ordered Ta₀.₅Nb₀.₅W₃ (Imm2, orthorhombic)
functional: PET-MAD-S 1.6 (machine-learned potential)
unit cell volume: 262.5 Å³
number of atoms in the cell: 16

ordered Sn₀.₂Ge₀.₄Si₀.₄ (Imm2, orthorhombic)
functional: SevenNet-0 (machine-learned potential)
unit cell volume (20 atoms): 485.3 Å³